ordered Cs0.5Na2.5As (Immm) was studied in r²SCAN, where its unit cell volume (16 atoms) equals 531.9 Å³.

Within GGA-PBEsol, KEuPd5Cu5 (Cmm2) is found to have a volume of the conventional unit cell (Z = 2) of 396.5 Å³.